* YLaAg2S4 (space group I-4m2, tetragonal): DFT (r2SCAN) unit cell volume 374.5 Å³, number of formula units Z 2, volume per atom 23.40 Å³
* NdPb2LiS4 (space group Cmmm, orthorhombic): r2SCAN+rVV10 unit-cell volume (16 atoms) 394.1 Å³
* NiTi2 (space group Fm-3m): DFT (PBEsol) unit cell volume (12 atoms) 191.6 Å³
* PbCd5SSe5 (space group R3, rhombohedral): PET-MAD-S 1.6 (machine-learned potential) unit-cell volume (hexagonal axes, 36 atoms) 1068 Å³
* CsPO3 (space group P213): r2SCAN0 volume of the conventional unit cell (60 atoms) 1216 Å³
* In3Ti2Hf3 (space group P6_3/mcm, hexagonal): DFT (PBEsol) unit-cell volume (16 atoms) 322.1 Å³, volume per atom 20.13 Å³
* orthorhombic SnZnN2 (space group Pna2_1, orthorhombic): DFT-LDA cell volume (Z = 4) 208.9 Å³
* Zn2CdS2Se (space group Imm2, orthorhombic): DFT (PBEsol) cell volume (Z = 2) 262.3 Å³, volume per atom 21.86 Å³
* PaAs (space group Fm-3m, cubic): DFT (r2SCAN) cell volume V (8 atoms) 193.3 Å³
* AuNiMg2 (space group Fm-3m, cubic): DFT (r2SCAN) volume of the unit cell 249.3 Å³, number of atoms in the cell 16
* rock-salt InP: r2SCAN-L unit cell volume (8 atoms) 166.9 Å³, volume per atom 20.86 Å³
* PdIn2ClBr3 (space group Amm2, orthorhombic): DFT (PBEsol) volume of the conventional unit cell (Z = 2) 435.6 Å³